Calculated properties

Task: estimate the r2SCAN result for SrCoZnIn4 (P4/mmm, No. 123).
Answer: theoretical density 6.92 g/cm³, energy above the convex hull of competing phases 174 meV/atom, energy of cohesion 2.64 eV/atom and electronic density of states at the Fermi level N(EF) 0.52 per eV per atom

Q: What does PBE give for Lu3S4 (Pm-3m, No. 221)?
A: The bulk elastic modulus is 87 GPa.

Task: estimate the GFN1-xTB (tight binding) result for hcp Ru (P63/mmc) (at 9 GPa) (remark: without LO-TO splitting).
Answer: highest phonon wavenumber at q = 0 (without LO–TO splitting) 233 cm^-1

Q: What does r2SCAN give for KScSn2O6 (P4/mmm, No. 123)?
A: The theoretical minimum vertical band gap is 2.796 eV.

In experiments on W (Im-3m), the shear modulus is 153 GPa (bcc), the Young's modulus is 407 GPa (wire), the C11 is 515 GPa (single crystal) and the C12 is 198 GPa (cubic, single crystal, 293 K).
Q: What does PBEsol give for bcc W?
A: The average DOS within approximately ±0.2 eV of the Fermi level is 0.462 states/eV per atom, the average Fermi velocity is 8.221 10⁵ m/s, the G_VRH is 157.7 GPa, the VRH-averaged elastic modulus E is 407.4 GPa, the elastic stiffness constant C11 is 548.6 GPa and the elastic stiffness constant C12 is 213.8 GPa.

Q: What does PBEsol give for Al2PN (R3m)?
A: The elastic stiffness constant C44 is 48.41 GPa, the polycrystalline Poisson's ratio ν (Hill average) is 0.296, the empirically estimated Vickers hardness is 8.016 GPa, the aggregate compressional wave velocity VP is 8.168 km/s, the transverse acoustic velocity vT in polycrystalline form is 4.396 km/s and the Debye temperature derived from elastic moduli is 593.1 K.

Q: What does PBE give for PtIrGeSi (Pmn21, No. 31)?
A: The average DOS within approximately ±0.2 eV of the Fermi level is 0.148 states/eV per atom.

Q: What does PET-OMAD-S (machine-learned potential) give for Ti2NbCN2 (P3m1, No. 156)?
A: The lowest optical phonon frequency at Γ (imaginary shown as negative) is 154.2 cm^-1.